DFT results

Gd3YO6 [Ia-3]
functional: HSE06, on the structure from r²SCAN
electronic permittivity: 3.69

Ba2WO5 [Pnma], +1% uniaxial strain along [001]
functional: PBEsol
static dielectric constant: 64.0

Li₃CrO₄ (lithium chromium oxide) [No. 7]
functional: HSE06
theoretical band gap: 2.38 eV

heidornite (Na₂Ca₃B₅O₈(SO₄)₂(OH)₂Cl), Se-on-Cl substitution (Se_Cl), at the allowed chemical potentials that minimize its formation energy
functional: r²SCAN with HSE06 band edges
formation energy with Fermi level at valence band top (charge +3): -2.95 eV
formation energy with Fermi level at valence band top (charge +2): -1.81 eV
formation energy with Fermi level at valence band top (charge 0): 1.77 eV
formation energy with Fermi level at valence band top (charge -1): 5.00 eV

Sr-Ag-Ga compound Sr₆Ag₅Ga [No. 71]
functional: r2SCAN
interband ε2 (0.5 eV): 77
interband ε2 (0.75 eV): 35
interband ε2 (1 eV): 14
interband ε2 (1.25 eV): 9.5
interband ε2 (1.5 eV): 5.4
interband ε2 (2 eV): 6.3

Ba₂Sb₂O₅ [No. 62]
functional: r2SCAN
electron mass (along c): 0.25 m_e
electron mass (along b): 3.8 m_e
electron mass (along a): 12 m_e

Hf-Nb-Ru compound Hf₅NbRu₄ [No. 123]
functional: r2SCAN
volume: 17.5 Å³/atom

CsBaF₃ (cesium barium fluoride) [No. 15]
functional: HSE06
theoretical least direct gap: 7.59 eV
theoretical band gap with spin-orbit coupling: 7.50 eV

ordered Cs₀.₅K₀.₅InO [No. 8]
functional: DD-r²SCANH
theoretical band gap: 1.90 eV

VCrInC (vanadium chromium indium carbide) [No. 164]
functional: r2SCAN
resistivity times mean free path along worst axis: 234 ×10⁻¹⁶ Ω m²

HfPt2Ni [P4/mmm]
functional: HSE06
lowest optical phonon at the zone centre (negative if imaginary): 106.1 cm⁻¹

BaCoIO6 [P312]
functional: r2SCAN
formation energy: -1.39 eV/atom